{"formula": "rhombohedral HgZrF₆", "sg": "R3̄", "xc": "PBEsol", "lowest optical phonon at the zone centre (negative if imaginary) [cm⁻¹]": 41.60, "mean electronic relative permittivity": 2.425, "long-wavelength refractive index (mean over directions)": 1.557, "birefringence (extraordinary less ordinary index)": 0.010}
{"formula": "cubic ZnS(110) on top of CuAlS₂(110), fit 3", "xc": "HSE06", "remark": "this method missed its lab check", "valence offset (film less substrate) [eV]": -0.83, "conduction offset (film less substrate) [eV]": -0.55}
{"formula": "trigonal SnPt₂Se₆", "sg": "P3̄1m", "xc": "optB88-vdW", "calculated band gap [eV]": 0.34}
{"formula": "orthorhombic VIrPd₂", "sg": "Ama2", "xc": "r2SCAN", "mean Bader basin volume (V) [Å³]": 9.3, "mean Bader basin volume (Ir) [Å³]": 17.1, "mean Bader basin volume (Pd) [Å³]": 15.1}
{"formula": "tetragonal MgGa₂SiN₄", "sg": "I4̄2m", "case": "P_Si center", "xc": "r2SCAN with HSE06 band edges", "transition level above valence band (+1/0) [eV]": 4.15, "transition level below conduction band (+1/0) [eV]": 0.05}
{"formula": "tetragonal PdPt₉In₂", "sg": "P4/mmm", "xc": "r2SCAN", "permittivity at 633 nm (ε1)": -13, "permittivity at 633 nm (ε2)": 25}
{"formula": "monoclinic Pd₂N₂F₃", "sg": "C2/m", "xc": "r2SCAN+rVV10", "field gradient Vzz (N) [×10²¹ V/m²]": -5.56, "field gradient's asymmetry (N)": 0.12, "quadrupole coupling size (N) [MHz]": 2.75, "highest NQR line (N) [MHz]": 2.14}
{"formula": "tetragonal Hf₃TaZn₂", "sg": "P4/mmm", "xc": "r2SCAN", "states at the Fermi level [per eV per atom]": 0.72}
{"formula": "HfZrCuSi₄", "case": "(001)-oriented film, about 7 Å thick (on the ordered crystal's own axes), with Ag for the outermost Cu", "xc": "HSE06", "work function [eV]": 4.31}
{"formula": "CdZn3Te4", "sg": "P-43m", "xc": "r2SCAN+rVV10 shifted to the HSE06 gap", "refractive index at long wavelengths": 2.72, "electronic permittivity": 7.39, "refractive index at 589 nm": 3.09, "onset of direct absorption at 1 per μm [eV]": 2.08, "calculated onset above band gap [eV]": 0.03, "onset of direct absorption at 10 per μm [eV]": 3.17}
{"formula": "trigonal TiMoSSe₃", "sg": "P3m1", "case": "+0.8% biaxial strain in the (0001) plane", "xc": "rVV10", "remark": "without LO-TO splitting", "highest zone-center phonon [cm-1]": 352}
{"formula": "YbHfP2", "sg": "R-3m", "xc": "r2SCAN", "interband ε2 (0.5 eV)": 31, "interband ε2 (0.75 eV)": 45, "interband ε2 (1 eV)": 23, "interband ε2 (1.25 eV)": 14, "interband ε2 (1.5 eV)": 9.5, "interband ε2 (2 eV)": 11}
{"formula": "orthorhombic Sc₃Ru", "sg": "Cmcm", "xc": "r2SCAN", "volume [Å³/atom]": 21.0}
{"formula": "tetragonal HfZr₂AuN", "sg": "P4/mmm", "xc": "r2SCAN", "shear modulus [GPa]": 85.1, "Young's modulus [GPa]": 220, "Poisson ratio": 0.29, "density [g/cm³]": 11, "hydrostatic bulk modulus [GPa]": 175, "universal anisotropy index": 0.35}
{"formula": "orthorhombic Ca₃Ag₄In₄", "sg": "Immm", "xc": "r2SCAN", "width of hyperbolic range [eV]": 0.00, "mean interband ε2 from 800 to 2500 nm": 35}
{"formula": "Ir3La on amorphous ZrO2", "xc": "r2SCAN", "remark": "a learned potential made the glass; this method failed a lab check: effective work function on HfO₂", "effective work function [eV]": 3.840}